Simulation summary

| crystal | space group | case | functional | remark | result |
|---|---|---|---|---|---|
| Sn2GeC5 | P3m1 | - | hybrid DFT (HSE06) | - | density of states within about 0.2 eV of the Fermi level 0.019 states/eV per atom |
| EuSe2 | I4/mmm | - | PBEsol+SOC | doubtful | density of states within about 0.2 eV of the Fermi level 1.810 states/eV per atom |
| 1T-NbSe2 | P-3m1 | +1.2% uniaxial strain along [1-100] | MS-PBEl | - | density of states within about 0.2 eV of the Fermi level 0.602 states/eV per atom; mean Fermi velocity 4.555 10⁵ m/s |
| Sc2MnCuSi4 | Amm2 | +1.2% biaxial strain in the (001) plane | DFT (r2SCAN) | - | density of states within about 0.2 eV of the Fermi level 0.445 states/eV per atom; energy relative to the unstrained cell 4.094 meV/atom; mean in-plane stress, positive in tension 3.909 GPa |
| ZrTe | P-6m2 | under biaxial strain of +2.4% in the (10-10) plane | DFT (LDA) | - | density of states within about 0.2 eV of the Fermi level 0.130 states/eV per atom; energy relative to the unstrained cell 15.72 meV/atom; mean in-plane stress, positive in tension 4.514 GPa |
| V4WOs | Cmmm | - | DFT (r2SCAN) | - | density of states within about 0.2 eV of the Fermi level 0.476 states/eV per atom |
| W2VCN2 | C2 | - | hybrid DFT (HSE06) | - | density of states within about 0.2 eV of the Fermi level 0.280 states/eV per atom; shear modulus (Hill average) 291.9 GPa; Young's modulus (Hill average) 708.2 GPa; Poisson's ratio (Hill average) 0.213; longitudinal speed of sound in a polycrystal 7.768 km/s; transverse speed of sound in a polycrystal 4.691 km/s |